First-principles data

Calculations on DyZn2 intermetallic (Imma) with r²SCAN yield a superconducting gap with the 4f electrons treated as nonmagnetic of 0.11 meV, a London penetration depth λL without 4f magnetic moments of 56 nm, a SC coherence length (4f electrons treated as nonmagnetic) of 630 nm, a phonon-enhanced Sommerfeld coefficient of 5.6 mJ/(K² mol of formula units), a spin-summed Fermi-level DOS of 0.53 per eV per atom and an intraband plasma frequency Ωp of 4.3 eV.